Computed values

Task: estimate the r2SCAN meta-GGA result for BaYAu<sub>2</sub>Ge<sub>2</sub> in P-3m1.
Answer: electric field gradient asymmetry η at the germanium nucleus 0.00

Task: estimate the r2SCAN meta-GGA result for the Mössbauer hyperfine parameters of 99Ru in 6H-perovskite Ba<sub>3</sub>EuRu<sub>2</sub>O<sub>9</sub>.
Answer: electric field gradient asymmetry η at the ruthenium nucleus 0.00

Q: What does r2SCAN meta-GGA give for BaCu3S3 in Pm-3n?
A: The electric field gradient asymmetry η at the sulfur nucleus is 0.00, the magnitude of C<sub>Q</sub>(S) is 6.28 MHz and the frequency of the uppermost S NQR line is 3.14 MHz.

Q: What does r2SCAN+U give for Rb<sub>4</sub>TlNi<sub>3</sub>F<sub>12</sub> in Im-3m?
A: The electric field gradient asymmetry η at the nickel nucleus is 0.00, the magnitude of C<sub>Q</sub>(Ni) is 24.1 MHz and the frequency of the uppermost Ni NQR line is 12.1 MHz.